Calculated properties

When BaAu2F12 (space group P-4m2) is calculated with r²SCAN + spin-orbit coupling, the valence-band spin splitting is 0.00 meV and the spin splitting ΔCB is 0.00 meV.

We ran r²SCAN+rVV10 on GaIBr (space group P1) and found that its energy above the hull (EAH) is 10 meV atom⁻¹, its cohesive energy Ec is 2.65 eV atom⁻¹, its ρ_calc is 4.18 g/cm³ and its heat of formation with spin-orbit effects included is -0.650 eV atom⁻¹.

We ran r²SCAN+D3(BJ) on a neutral rubidium self-interstitial (Rb_{i}) in Rb2GeAs2 (space group Ibam, No. 72) (30-atom host supercell, chemical potentials taken from the elemental phases) (remark: doubtful: it includes the strain energy of another functional's geometry) and found that its formation energy is 0.8 eV.

When Al9Co2Eu (space group P6/mmm, No. 191) is calculated with r²SCAN, the interband contribution to ε2 at 3 eV is 21 and the interband contribution to ε2 at 5 eV is 7.4.